Computed values

When the gallium aluminum antimonide Ga4Al3Sb7 (space group No. 160) is calculated with GGA-PBEsol, the cell volume V (hexagonal axes) is 1210 Å³, the number of atoms in the cell is 42 and the volume per atom is 28.80 Å³.

We ran GGA-PBE on La2Be3As3P (space group No. 38) and found that its volume of the unit cell is 429.1 Å³ and its number of formula units Z is 2.

We ran PET-MAD-S 1.6 (machine-learned potential) on C49 TiGe2 and found that its unit cell volume is 191.3 Å³ and its number of formula units Z is 4.

We ran r²SCAN on CoNiBeSi (space group P21) and found that its cell volume (8 atoms) is 79.84 Å³.

When Ba2AgB2S6 (space group C2/m) is calculated with r²SCAN, the conventional cell volume (22 atoms) is 513.6 Å³.

When intermetallic YRuGa5 (space group No. 123) is calculated with DFT-LDA, the conventional cell volume is 120.1 Å³ and the number of formula units Z is 1.

When rock-salt InP (space group Fm-3m) is calculated with r²SCAN, the volume of the unit cell is 165.9 Å³, the number of formula units Z is 4 and the volume per atom is 20.74 Å³.

We ran DFT-LDA on the scandium gallium nitride Sc2GaN3 (space group No. 12) and found that its unit-cell volume is 249.3 Å³ and its number of formula units Z is 4.

When the lanthanum yttrium arsenide La2YAs2 (space group No. 166) is calculated with r²SCAN, the unit cell volume (hexagonal axes, 15 atoms) is 465.3 Å³.

When the lithium calcium chloride LiCaCl3 (space group No. 161) is calculated with rev-vdW-DF2, the cell volume (hexagonal axes) is 695.4 Å³ and the number of atoms in the cell is 30.

We ran GGA-PBEsol on wurtzite AlAs (space group P63mc) and found that its unit-cell volume is 94.07 Å³ and its number of atoms in the cell is 4.

When Hf3Si3N8 (space group No. 146) is calculated with GGA-PBEsol, the cell volume (hexagonal axes, 42 atoms) is 484.9 Å³.

We ran PBE+D4 on Rb (space group Im-3m) and found that its volume of the unit cell is 173.3 Å³ and its number of atoms in the cell is 2.

We ran PET-OMat-S (machine-learned potential) on intermetallic IrNiCu3Al5 (space group No. 8) and found that its cell volume is 280.7 Å³ and its number of formula units Z is 2.

We ran GGA-PBEsol on Ir2CoMoZr2Si3 (space group No. 38) and found that its unit cell volume (Z = 2) is 264.6 Å³ and its volume per atom is 14.70 Å³.

We ran SevenNet-0 (machine-learned potential) on CdGeNAs (space group No. 156) and found that its unit-cell volume (4 atoms) is 78.94 Å³.

We ran PET-OMAD-S (machine-learned potential) on Sr3CaS4 (space group Pm-3m) and found that its conventional cell volume (8 atoms) is 205.0 Å³.

When Sn2GeO6 (space group No. 60) is calculated with r²SCAN, the volume of the unit cell (36 atoms) is 392.8 Å³.

When trigonal GeSb4Te7 is calculated with r2SCAN+D4, the volume of the unit cell (Z = 1) is 382.7 Å³.

When TiSiC2 (space group No. 160) is calculated with GGA-PBEsol, the conventional cell volume (hexagonal axes, 48 atoms) is 555.4 Å³.

When the tantalum selenide Ta2Se (space group No. 129) is calculated with r2SCAN+rVV10, the cell volume V (Z = 2) is 113.2 Å³.

When Hf7Rh8Hg3Cd2 (space group P4/mmm) is calculated with r2SCAN+rVV10, the conventional cell volume (20 atoms) is 363.8 Å³ and the volume per atom is 18.19 Å³.

We ran r2SCAN+D4 on ZrY2N2F2 (space group No. 166) and found that its volume of the unit cell (hexagonal axes) is 281.2 Å³ and its number of formula units Z is 3.

When Rb3ScF6 (space group R-3) is calculated with r²SCAN, the volume of the conventional unit cell (hexagonal axes, 30 atoms) is 582.0 Å³.